Simulation summary

[DFT-PBE] lithium orthotitanate in No. 63: volume of the conventional unit cell = 366.1 Å³, number of formula units Z = 4
[DFT-PBEsol] Bi3Pt2P in No. 4: unit cell volume = 272.5 Å³, number of atoms in the cell = 12
[PET-OMat-S (machine-learned potential)] Cs2Ag4Cl4IBr in Pm: conventional cell volume = 427.0 Å³, number of formula units Z = 1
[DFT-r2SCAN] RuAsTe in No. 14: volume of the conventional unit cell (12 atoms) = 239.2 Å³, volume per atom = 19.93 Å³
[DFT-HSE06] Sc4C2SSe in No. 187: cell volume V (8 atoms) = 126.0 Å³
[DFT-PBEsol] PbSnSi2O8 in No. 12: unit cell volume (24 atoms) = 248.2 Å³
[MACE-MPA-0 (machine-learned potential)] PtFe2 in No. 164: unit-cell volume (Z = 2) = 81.48 Å³
[revTPSS] marcasite iron ditelluride in No. 58: volume of the unit cell = 122.9 Å³, number of formula units Z = 2
[DFT-r2SCAN] ZrPtCu4 in F-43m: unit cell volume (Z = 4) = 321.8 Å³
[DFT-HSE06] Sc5As4S in No. 139: volume of the unit cell (20 atoms) = 397.1 Å³
[DFT-r2SCAN] lutetium oxybromide in No. 129: unit cell volume = 121.9 Å³, number of atoms in the cell = 6
[DFT-PBE] Rb4EuSi2Te6 in C2: cell volume = 1055 Å³, number of formula units Z = 2
[OFR2] Cu2BaSi in No. 194: conventional cell volume = 165.6 Å³, number of atoms in the cell = 8
[MACE-MPA-0 (machine-learned potential)] Fe3CoN4 in No. 42: volume of the unit cell = 310.3 Å³, number of formula units Z = 4
[DFT-HSE06] NaCsFrSb in No. 164: unit cell volume (8 atoms) = 383.2 Å³, volume per atom = 47.90 Å³
[PBE+U] Sn2FeBa2O7 in No. 113: unit cell volume (24 atoms) = 457.2 Å³
[DFT-r2SCAN] BiZrY in No. 139: volume of the unit cell = 318.8 Å³, number of atoms in the cell = 12
[MACE-MPA-0 (machine-learned potential)] W2TiHfO8 in No. 1: unit-cell volume = 135.5 Å³, number of formula units Z = 1
[B1WC] HgCdO2 in No. 122: cell volume V = 267.6 Å³, number of formula units Z = 4
[DFT-r2SCAN] Pt2Y3Ge2Sb in No. 63: unit cell volume (32 atoms) = 690.6 Å³
[DFT-PBEsol] GaCoW4S8 in No. 216: volume of the conventional unit cell = 941.9 Å³, number of atoms in the cell = 56
[DFT-r2SCAN] Na2YScSe4 in P2/m: cell volume V = 194.0 Å³, number of atoms in the cell = 8, volume per atom = 24.25 Å³
[DFT-r2SCAN] Sr4LaO10B3 in No. 8: conventional cell volume (Z = 2) = 525.2 Å³
[DFT-PBEsol] Mo2Re in Fmmm: unit-cell volume (Z = 4) = 181.1 Å³
[DFT (LDA)] CuAl2Co5 in No. 156: conventional cell volume = 87.23 Å³, number of atoms in the cell = 8
[DFT-PBEsol] beryllium chloride in No. 122: unit cell volume (Z = 4) = 245.7 Å³
[DFT-PBEsol] CoOsBaO6 in No. 149: cell volume V = 124.4 Å³, number of atoms in the cell = 9, volume per atom = 13.82 Å³
[optB86b-vdW] TbB2 in P6/mmm: conventional cell volume (Z = 1) = 36.57 Å³
[DFT-r2SCAN] TiCaAs2 in No. 166: unit-cell volume (hexagonal axes) = 254.0 Å³, number of formula units Z = 3
[r2SCAN+rVV10] Ga4As4H4IBr3 in No. 6: unit cell volume (16 atoms) = 368.6 Å³
[DFT-PBEsol] Ga4Zn2FeLa in No. 115: unit cell volume = 141.8 Å³, number of formula units Z = 1
[rVV10] C12H14Ru in No. 19: cell volume V = 907.5 Å³, number of formula units Z = 4, volume per atom = 8.403 Å³